* Cr2CoRh [Pmmm]: DFT-r2SCAN bare intraband plasma frequency ħω_p 3.75 eV, lowest plasmon frequency 11.59 eV, solar absorptance αs (opaque) 36 %, visible light transmittance of a 10 nm film 15 %, average interband contribution to Im(ε) in the 800–2500 nm range 54
* Ca2LaN [P4/nmm]: r²SCAN+rVV10 bare intraband plasma frequency ħω_p 2.97 eV, lowest unscreened intraband plasma energy over electric-field directions 1.40 eV, lowest plasmon frequency 10.49 eV, plasmonic figure of merit −ε′/ε″ at 633 nm 1.3, solar absorptance αs (opaque) 44 %, visible light transmittance of a 10 nm film 69 %
* ScPdZnGa [F-43m]: DFT-r2SCAN bare intraband plasma frequency ħω_p 4.81 eV, lowest plasmon frequency 13.94 eV, plasmonic figure of merit −ε′/ε″ at 633 nm 0.61, solar absorptance αs (opaque) 43 %, visible light transmittance of a 10 nm film 32 %, average interband contribution to Im(ε) in the 800–2500 nm range 24
* LaAg2Al2 [P4/nmm]: DFT-r2SCAN bare intraband plasma frequency ħω_p 4.73 eV, lowest unscreened intraband plasma energy over electric-field directions 4.00 eV, lowest plasmon frequency 11.82 eV, plasmonic figure of merit −ε′/ε″ at 633 nm 0.17, solar absorptance αs (opaque) 38 %, visible light transmittance of a 10 nm film 31 %
* CaGeP [P4/nmm]: DFT-r2SCAN bare intraband plasma frequency ħω_p 4.41 eV, lowest unscreened intraband plasma energy over electric-field directions 2.42 eV, lowest plasmon frequency 1.40 eV, above-plasmon transparency window width 0.00 eV, solar absorptance αs (opaque) 54 %, visible light transmittance of a 10 nm film 35 %
* La2NiPt [P2_1/m]: DFT-r2SCAN bare intraband plasma frequency ħω_p 4.78 eV, lowest unscreened intraband plasma energy over electric-field directions 3.96 eV, lowest plasmon frequency 11.65 eV, plasmonic figure of merit −ε′/ε″ at 633 nm 0.13, solar absorptance αs (opaque) 42 %, visible light transmittance of a 10 nm film 25 %
* YMg4Ag [Pmma]: DFT-r2SCAN bare intraband plasma frequency ħω_p 4.03 eV, lowest unscreened intraband plasma energy over electric-field directions 3.38 eV, lowest plasmon frequency 10.40 eV, plasmonic figure of merit −ε′/ε″ at 633 nm 0.84, solar absorptance αs (opaque) 29 %, visible light transmittance of a 10 nm film 25 %
* Sr3Mg7Zn4 [C2/m]: DFT-r2SCAN bare intraband plasma frequency ħω_p 3.82 eV, lowest unscreened intraband plasma energy over electric-field directions 3.19 eV, lowest plasmon frequency 10.66 eV, plasmonic figure of merit −ε′/ε″ at 633 nm 1.3, solar absorptance αs (opaque) 25 %, visible light transmittance of a 10 nm film 35 %
* Ca2Tl2N [P-3m1]: DFT-r2SCAN bare intraband plasma frequency ħω_p 3.48 eV, lowest unscreened intraband plasma energy over electric-field directions 0.32 eV, lowest plasmon frequency 10.69 eV, solar absorptance αs (opaque) 42 %, energy width ΔE of the hyperbolic window 0.38 eV
* Ta5Ge3 [I4/mcm]: DFT-r2SCAN bare intraband plasma frequency ħω_p 4.03 eV, lowest unscreened intraband plasma energy over electric-field directions 3.89 eV, lowest plasmon frequency 21.12 eV, solar absorptance αs (opaque) 44 %, visible light transmittance of a 10 nm film 25 %, energy width ΔE of the hyperbolic window 0.00 eV
* RbAu4Ga4 [I4/m]: DFT-r2SCAN bare intraband plasma frequency ħω_p 3.91 eV, lowest unscreened intraband plasma energy over electric-field directions 3.60 eV, lowest plasmon frequency 10.37 eV, solar absorptance αs (opaque) 41 %, visible light transmittance of a 10 nm film 15 %, energy width ΔE of the hyperbolic window 0.00 eV
* Ag2Au2Ge [C2/m]: DFT-r2SCAN bare intraband plasma frequency ħω_p 5.16 eV, lowest unscreened intraband plasma energy over electric-field directions 5.06 eV, plasmonic figure of merit −ε′/ε″ at 633 nm 0.62, solar absorptance αs (opaque) 30 %, visible light transmittance of a 10 nm film 21 %, energy width ΔE of the hyperbolic window 0.00 eV
* ScHfNi2Al4 [Amm2]: DFT-r2SCAN bare intraband plasma frequency ħω_p 3.41 eV, lowest unscreened intraband plasma energy over electric-field directions 1.80 eV, lowest plasmon frequency 16.04 eV, plasmonic figure of merit −ε′/ε″ at 633 nm 0.07, solar absorptance αs (opaque) 44 %, visible light transmittance of a 10 nm film 23 %
* La2Y4Sb3N2 [I4/mmm]: r²SCAN+rVV10 bare intraband plasma frequency ħω_p 2.52 eV, lowest unscreened intraband plasma energy over electric-field directions 0.66 eV, lowest plasmon frequency 11.13 eV, solar absorptance αs (opaque) 64 %, visible light transmittance of a 10 nm film 49 %, energy width ΔE of the hyperbolic window 0.06 eV
* MnFePd4Ga2 [P4/mmm]: DFT-r2SCAN bare intraband plasma frequency ħω_p 6.15 eV, lowest unscreened intraband plasma energy over electric-field directions 5.85 eV, lowest plasmon frequency 13.02 eV, plasmonic figure of merit −ε′/ε″ at 633 nm 0.34, solar absorptance αs (opaque) 38 %, visible light transmittance of a 10 nm film 39 %
* Ca3YZr2N6 [C2/m]: DFT-r2SCAN bare intraband plasma frequency ħω_p 2.41 eV, lowest unscreened intraband plasma energy over electric-field directions 2.31 eV, lowest plasmon frequency 12.93 eV, solar absorptance αs (opaque) 71 %, visible light transmittance of a 10 nm film 54 %, energy width ΔE of the hyperbolic window 0.00 eV
* NaBa2Ag2 [P4/mbm]: DFT-r2SCAN bare intraband plasma frequency ħω_p 2.67 eV, lowest unscreened intraband plasma energy over electric-field directions 2.61 eV, plasmonic figure of merit −ε′/ε″ at 633 nm 0.75, solar absorptance αs (opaque) 41 %
* Y2Rh5Al2Sn [P4/mbm]: DFT-r2SCAN bare intraband plasma frequency ħω_p 2.72 eV, lowest unscreened intraband plasma energy over electric-field directions 1.39 eV, lowest plasmon frequency 13.36 eV, plasmonic figure of merit −ε′/ε″ at 633 nm 0.11, solar absorptance αs (opaque) 43 %, visible light transmittance of a 10 nm film 28 %
* Zr3Ni6Zn2 [Im-3m]: DFT-r2SCAN bare intraband plasma frequency ħω_p 2.25 eV, lowest plasmon frequency 14.81 eV, plasmonic figure of merit −ε′/ε″ at 633 nm 0.29, solar absorptance αs (opaque) 36 %, visible light transmittance of a 10 nm film 17 %, average interband contribution to Im(ε) in the 800–2500 nm range 58
* La2ScRh4Sn3 [P-4m2]: DFT-r2SCAN bare intraband plasma frequency ħω_p 3.13 eV, lowest unscreened intraband plasma energy over electric-field directions 2.45 eV, lowest plasmon frequency 13.27 eV, solar absorptance αs (opaque) 47 %, visible light transmittance of a 10 nm film 25 %, energy width ΔE of the hyperbolic window 0.00 eV
* TaRuRhIn [F-43m]: DFT-r2SCAN bare intraband plasma frequency ħω_p 2.66 eV, lowest plasmon frequency 14.72 eV, solar absorptance αs (opaque) 50 %, visible light transmittance of a 10 nm film 19 %, average interband contribution to Im(ε) in the 800–2500 nm range 20
* ordered Mg0.5Zn2.5Ni2 [P4/mmm]: DFT-r2SCAN bare intraband plasma frequency ħω_p 5.08 eV, lowest unscreened intraband plasma energy over electric-field directions 4.22 eV, lowest plasmon frequency 13.67 eV, plasmonic figure of merit −ε′/ε″ at 633 nm 0.62, solar absorptance αs (opaque) 35 %, visible light transmittance of a 10 nm film 34 %
* Zr3Ta2Ga3 [P6_3/mcm]: DFT-r2SCAN bare intraband plasma frequency ħω_p 2.60 eV, lowest unscreened intraband plasma energy over electric-field directions 2.29 eV, lowest plasmon frequency 17.61 eV, solar absorptance αs (opaque) 46 %, visible light transmittance of a 10 nm film 20 %, energy width ΔE of the hyperbolic window 0.00 eV
* V5GaSi2 [I4/mcm]: DFT-r2SCAN bare intraband plasma frequency ħω_p 2.41 eV, lowest unscreened intraband plasma energy over electric-field directions 2.31 eV, lowest plasmon frequency 19.94 eV, solar absorptance αs (opaque) 42 %, visible light transmittance of a 10 nm film 22 %, energy width ΔE of the hyperbolic window 0.00 eV
* Ca2Zn2Ga3 [C2/m]: DFT-r2SCAN bare intraband plasma frequency ħω_p 4.77 eV, lowest unscreened intraband plasma energy over electric-field directions 4.20 eV, lowest plasmon frequency 12.66 eV, plasmonic figure of merit −ε′/ε″ at 633 nm 0.22, solar absorptance αs (opaque) 36 %, visible light transmittance of a 10 nm film 20 %
* Ba3In2Ge4 [C2/m]: DFT-r2SCAN bare intraband plasma frequency ħω_p 3.30 eV, lowest unscreened intraband plasma energy over electric-field directions 2.85 eV, lowest plasmon frequency 10.81 eV, solar absorptance αs (opaque) 57 %, visible light transmittance of a 10 nm film 31 %, energy width ΔE of the hyperbolic window 0.00 eV
* SrNi2Cu3 [Cmcm]: DFT-r2SCAN bare intraband plasma frequency ħω_p 3.16 eV, lowest unscreened intraband plasma energy over electric-field directions 2.33 eV, lowest plasmon frequency 7.91 eV, plasmonic figure of merit −ε′/ε″ at 633 nm 0.19, solar absorptance αs (opaque) 41 %, visible light transmittance of a 10 nm film 28 %
* Er2Ti3Si4 [P4_12_12]: DFT-r2SCAN bare intraband plasma frequency ħω_p 1.73 eV, lowest unscreened intraband plasma energy over electric-field directions 1.33 eV, lowest plasmon frequency 17.05 eV, solar absorptance αs (opaque) 50 %, visible light transmittance of a 10 nm film 27 %, energy width ΔE of the hyperbolic window 0.00 eV
* BaRuSn3 [I4mm]: DFT-r2SCAN bare intraband plasma frequency ħω_p 3.24 eV, lowest unscreened intraband plasma energy over electric-field directions 3.03 eV, lowest plasmon frequency 11.63 eV, plasmonic figure of merit −ε′/ε″ at 633 nm 0.15, solar absorptance αs (opaque) 45 %, visible light transmittance of a 10 nm film 32 %
* Y5Ge2Sb2 [Cmce]: r²SCAN+rVV10 bare intraband plasma frequency ħω_p 1.85 eV, lowest unscreened intraband plasma energy over electric-field directions 1.52 eV, lowest plasmon frequency 14.93 eV, solar absorptance αs (opaque) 57 %, visible light transmittance of a 10 nm film 32 %, energy width ΔE of the hyperbolic window 0.00 eV
* Y2NiIr [Amm2]: DFT-r2SCAN bare intraband plasma frequency ħω_p 3.85 eV, lowest unscreened intraband plasma energy over electric-field directions 3.04 eV, lowest plasmon frequency 9.23 eV, plasmonic figure of merit −ε′/ε″ at 633 nm 0.06, solar absorptance αs (opaque) 42 %, visible light transmittance of a 10 nm film 20 %
* Ti5MoBi2 [I4/mmm]: DFT-r2SCAN bare intraband plasma frequency ħω_p 3.25 eV, lowest unscreened intraband plasma energy over electric-field directions 2.87 eV, lowest plasmon frequency 17.57 eV, solar absorptance αs (opaque) 44 %, visible light transmittance of a 10 nm film 18 %, energy width ΔE of the hyperbolic window 0.00 eV